crystal	space group	method	n-type pinning energy below the conduction band minimum [eV]
C6H6N4O3Pb	No. 2	r2SCAN+rVV10 with HSE06 band edges	1.66